Fe2Sm2O3Se2 (I4/mmm) by r2SCAN meta-GGA (remark: 4f levels left out) → energy above hull 57 meV/atom, density 6.94 g/cm³, net moment without 4f moments 0.00 μB per formula unit
GaYRb2Si4O12 (C2/c) by r2SCAN meta-GGA → energy above hull 0.0 meV/atom, cohesive energy 6.02 eV/atom, density 3.46 g/cm³
CrNa3K3Br8 (C2/m) by r²SCAN+U+rVV10 → energy above hull 29 meV/atom, density 3.14 g/cm³
SnCs2Te3 (P-1) by r²SCAN+rVV10 → energy above hull 5 meV/atom, cohesive energy 2.97 eV/atom, density 4.55 g/cm³, formation energy with spin-orbit coupling -0.876 eV/atom
PuLaTl2S4 (P2/m) by r²SCAN+rVV10 → energy above hull 9 meV/atom, cohesive energy 4.74 eV/atom, density 6.84 g/cm³, formation energy with spin-orbit coupling -1.576 eV/atom
PaSrNa2F8 (I-4m2) by r2SCAN meta-GGA → energy above hull 19 meV/atom, cohesive energy 5.25 eV/atom, density 4.90 g/cm³, formation energy with spin-orbit coupling -3.787 eV/atom
IrNa3H6 (Pnma) by r2SCAN meta-GGA → energy above hull 0.0 meV/atom, cohesive energy 2.90 eV/atom, density 3.85 g/cm³, formation energy with spin-orbit coupling -0.466 eV/atom
Al2GeO5 (Pnnm) by r2SCAN meta-GGA → energy above hull 22 meV/atom, cohesive energy 5.90 eV/atom, density 3.79 g/cm³
KGdMnSe3 (Cmcm) by r²SCAN+rVV10 → energy above hull 23 meV/atom, cohesive energy 4.43 eV/atom, density 4.88 g/cm³
Ag2CaSiSe4 (I222) by r²SCAN+rVV10 → energy above hull 42 meV/atom, cohesive energy 3.81 eV/atom, density 5.23 g/cm³
MgCa3O4 (Cmmm) by r2SCAN meta-GGA → energy above hull 85 meV/atom, cohesive energy 5.49 eV/atom, density 3.41 g/cm³
AlNaRb2As2 (Ibam) by r²SCAN+rVV10 → energy above hull 0.0 meV/atom, cohesive energy 2.83 eV/atom, density 3.61 g/cm³
YNaP2Se6 (P-1) by r²SCAN+rVV10 → energy above hull 0.0 meV/atom, cohesive energy 3.78 eV/atom, density 4.30 g/cm³
CaMn5Br12 (C2/m) by r²SCAN+U+rVV10 → energy above hull 7 meV/atom, density 4.23 g/cm³
Tl3Er2SbS6 (C2/m) by r²SCAN+rVV10 (remark: 4f levels left out) → energy above hull 11 meV/atom, density 6.90 g/cm³, formation energy with spin-orbit coupling -1.253 eV/atom
PdCoAgO4 (Imma) by r²SCAN+U → energy above hull 37 meV/atom, density 7.12 g/cm³
PuAg2KCl6 (R-3) by r²SCAN+rVV10 → energy above hull 71 meV/atom, cohesive energy 3.57 eV/atom, density 4.19 g/cm³, formation energy with spin-orbit coupling -1.671 eV/atom
K2TeSe2 (Cmc2_1) by r²SCAN+rVV10 → energy above hull 0.0 meV/atom, cohesive energy 2.93 eV/atom, density 3.86 g/cm³, formation energy with spin-orbit coupling -0.975 eV/atom
CsH2F (Pmmn) by r²SCAN+rVV10 → energy above hull 35 meV/atom, cohesive energy 3.01 eV/atom, density 3.52 g/cm³
TiVP2O8 (P1) by r²SCAN+U → energy above hull 10 meV/atom, density 3.26 g/cm³
C8H16CuN8Pt (P-1) by r²SCAN+rVV10 → energy above hull 154 meV/atom, cohesive energy 4.44 eV/atom, density 2.46 g/cm³, formation energy with spin-orbit coupling -0.094 eV/atom
GeSiAsP (P3m1) by r²SCAN+rVV10 → energy above hull 53 meV/atom, cohesive energy 3.93 eV/atom, density 3.83 g/cm³
Cu2NaPSe4 (I-42m) by r2SCAN meta-GGA → energy above hull 27 meV/atom, cohesive energy 3.22 eV/atom, density 4.61 g/cm³
ScMgYSe4 (Imma) by r²SCAN+rVV10 → energy above hull 13 meV/atom, cohesive energy 4.92 eV/atom, density 4.29 g/cm³
C13H10N2O (P2_1) by r²SCAN+rVV10 → energy above hull 167 meV/atom, cohesive energy 5.33 eV/atom, density 1.51 g/cm³
WBr2Cl2 (C2/m) by r²SCAN+U+rVV10 → energy above hull 23 meV/atom, density 5.12 g/cm³
Na2KRbO2 (P-3m1) by r2SCAN meta-GGA → energy above hull 63 meV/atom, cohesive energy 2.75 eV/atom, density 3.16 g/cm³
NaLiTiS3 (P21/m) by r2SCAN meta-GGA → energy above hull 17 meV/atom, cohesive energy 4.21 eV/atom, density 2.62 g/cm³
FeZnRb5CsO5 (Cm) by r²SCAN+U → energy above hull 0.0 meV/atom, density 4.29 g/cm³
C8H5Cl2NO (P2_1/c) by r²SCAN+rVV10 → energy above hull 276 meV/atom, cohesive energy 5.09 eV/atom, density 1.68 g/cm³
InSeO3Cl (Pbca) by r²SCAN+rVV10 → energy above hull 0.0 meV/atom, cohesive energy 3.85 eV/atom, density 4.60 g/cm³
VTlK2Te4 (I-42m) by r²SCAN+rVV10 → energy above hull 47 meV/atom, cohesive energy 3.10 eV/atom, density 4.96 g/cm³, formation energy with spin-orbit coupling -0.694 eV/atom